compound; space group; functional; result
Ti2N2S; Cmc21; HSE06; "unit cell volume 359.0 Å³; number of atoms in the cell 20"
orthorhombic BaPbSn2O6; Pmm2, no. 25; r²SCAN; cell volume (10 atoms) 139.7 Å³
Ba2HfNbSe6; P4/mmm; r²SCAN; "unit-cell volume 275.3 Å³; number of formula units Z 1; volume per atom 27.53 Å³"
cubic YAuPb; F-43m, no. 216; r²SCAN; "cell volume V 313.9 Å³; number of formula units Z 4; volume per atom 26.16 Å³"
monoclinic Li4CrU3S8; C2/m, no. 12; r²SCAN; "unit cell volume 649.3 Å³; number of formula units Z 2; volume per atom 20.29 Å³"
orthorhombic YThNi4B4C2; Cmmm, no. 65; PBEsol; "volume of the conventional unit cell (24 atoms) 262.1 Å³; volume per atom 10.92 Å³"
monoclinic BeCo35O36; Pm, no. 6; r2SCAN+U; unit cell volume (72 atoms) 846.0 Å³
LaV3SiBi; Amm2; r²SCAN; "cell volume 3234 Å³; number of atoms in the cell 156; volume per atom 20.73 Å³"